Simulation summary

| Formula | Symmetry | Case | Method | Remark | Result |
|---|---|---|---|---|---|
| sodium orthothiosilicate (Na₄SiS₄) | P-42₁c | - | r2SCAN | - | in-plane (ab) electron effective mass 0.33 m_e; c-axis electron effective mass 0.35 m_e |
| thallium pentaphosphide (TlP₅) | Pmc2₁ | - | r2SCAN+SOC | The undoped crystal's own electrons and holes change the coefficient by 10 μV/K or more up to 10¹⁸ per cm³ at 900 K, and the second set's often at heavier doping and lower temperature too. Those values hang on the gap, and on giving electrons and holes the same relaxation time. r2SCAN usually makes a gap too narrow. HSE06 gives these bands a gap of 1.67 eV | undoped electrical conductivity over relaxation time at 900 K 0.0027 ×10¹⁸ per Ω m s |
| Sc₂Pr₂BaO₇ | P4₂/mnm | scandium-site vacancy | r2SCAN with HSE06 band edges | 4f levels left out | trap level E_t − E_v (-2/-3) 1.45 eV; trap depth E_c − E_t (-2/-3) 3.73 eV |
| P-6m2 WC(10-10) on Pm-3n Nb3Te(110) | - | - | r2SCAN+rVV10 | - | separation work 4.94 J/m²; minimum interfacial distance 1.99 Å; contact potential 1.70 eV |